{"formula": "ErCd", "sg": "Pm-3m", "xc": "DFT-r2SCAN", "pressure coefficient of the highest-frequency mode [cm-1/GPa]": 3.3, "−∂ln ν/∂ln V for the topmost phonon mode": 1.90, "minimum mode Grüneisen parameter for frequencies at or above 50 cm-1": 1.9, "K0 [GPa]": 66}